Tm4IrHg2Cd (space group P4/mmm) by r2SCAN → density 12.66 g/cm3, decomposition energy (negative if stable) 30 meV atom⁻¹, DOS(E_F) 0.50 per eV per atom
rhombohedral RbCsO (space group R3m) by r2SCAN → density 4.12 g/cm3, decomposition energy (negative if stable) 19 meV atom⁻¹, cohesive energy 2.49 eV per atom
tetragonal Pt4PaTh2 (space group I-42d) by PBE → density 15.05 g/cm3, decomposition energy (negative if stable) 50 meV atom⁻¹, cohesive energy 7.05 eV per atom, DOS(E_F) 1.09 per eV per atom
α-zirconium chloronitride (space group Pmmn) by r2SCAN+rVV10 → density 3.96 g/cm3, decomposition energy (negative if stable) 59 meV atom⁻¹, cohesive energy 6.16 eV per atom